formula; space group; functional; density of electronic states g(E) within roughly 0.2 eV on either side of the Fermi level [states/eV per atom]; Voigt–Reuss–Hill shear modulus [GPa]; polycrystalline Young's modulus (Hill) [GPa]; elastic stiffness c11 [GPa]; elastic stiffness c12 [GPa]; elastic stiffness c13 [GPa]
Y3Rh2Ag; P4/mmm; DFT (PBEsol); 0.640; 27.09; 74.38; 125.1; 95.70; 77.68